Simulation summary

HfSSe (C2/m, monoclinic), nanosheet, 5-layer-thick film | PET-MAD-S 1.6+D3(BJ) (machine-learned potential) | cleavage energy 0.36 J/m²
Sn2Si2CGe3 (Cmm2), +1.5% shear strain between [001] and [010] | PET-OMAD-S (machine-learned potential) | energy relative to the unstrained cell 0.541 meV/atom | shear stress 0.663 GPa
Pb₄ZnSeTe₄ (I4/mmm, tetragonal) | HSE06 | calculated band gap 0.94 eV
CaIr₂Ge₂ (I4/mmm, tetragonal) | r2SCAN | plasma energy 4.3 eV | root mean square Fermi speed 0.72 ×10⁶ m/s | coupling weighted logarithmic mean phonon energy 15 meV | coupling weighted root mean square phonon energy 19 meV | lambda times mean square phonon energy 86 meV² | phonon energy below which half of lambda lies 14 meV
Rb2Zn3O4 (C2/c) | r2SCAN | hole mass (at 8° from the normal to the bc plane) 1.7 m_e | hole mass (along b) 2.3 m_e | hole mass (at 8° from c) 3.1 m_e
Sc₃Cu (Pnma, orthorhombic), (010) surface plane, 8.7 Å thick film | PBEsol | surface energy 1.55 J/m²
ε-Ag₃Sn, under biaxial strain of +1% in the (100) plane | HISS | calculated band gap 0.00 eV [measured: unstrained Ag3Sn (Pmmn): band gap = 0 eV (a metal, no gap)]
Lu₃O₄At (P4/mmm, tetragonal) | PBEsol | hole mass (harmonic mean over directions) 1.152 m_e | median energy of the optical transitions 6.516 eV